Computed values

When IrNaK$_{2}$H$_{6}$ (Fm$\bar{3}$m) is calculated with G0W0+BSE, the real part of the complex refractive index at 589 nm with excitonic effects is 1.895.
When GaYO$_{3}$ (R3c) is calculated with HSE06+BSE, the real part of the complex refractive index at 589 nm with excitonic effects is 2.138.